Calculated properties

- Ta3Zr3CN2 (space group No. 156): r²SCAN-L unit cell volume (9 atoms) 134.4 Å³
- LaNi (space group No. 63): PBEsol cell volume V (8 atoms) 173.4 Å³
- KLiO (space group Cmce): r²SCAN+rVV10 unit-cell volume 341.8 Å³, number of formula units Z 8, volume per atom 14.24 Å³
- Ti6Bi2O (space group C2/m): r²SCAN volume of the conventional unit cell (Z = 2) 312.2 Å³
- Ba3SnN (space group Pm-3m): LAK unit cell volume (5 atoms) 176.9 Å³, volume per atom 35.37 Å³
- BaSr2Cu3As3 (space group No. 155): HSE06 volume of the conventional unit cell (hexagonal axes, 27 atoms) 637.7 Å³
- demicheleite-(Br) (BiSBr) (space group Pnma): rev-vdW-DF2 unit cell volume 329.3 Å³, number of formula units Z 4
- InGa4PN3Sb (space group No. 8): r²SCAN unit cell volume 332.3 Å³, number of atoms in the cell 20
- VAu3 (space group No. 221): PET-OMat-S (machine-learned potential) cell volume 70.12 Å³, number of formula units Z 1
- SnSi5 (space group No. 44): PET-OMAD-S (machine-learned potential) unit-cell volume (Z = 2) 264.3 Å³, volume per atom 22.03 Å³
- InGaAl3N5 (space group No. 44): PET-OMAD-S (machine-learned potential) cell volume V 231.4 Å³, number of formula units Z 2
- CdInAlO4 (space group No. 160): LAK volume of the unit cell (hexagonal axes, Z = 3) 264.7 Å³, volume per atom 12.61 Å³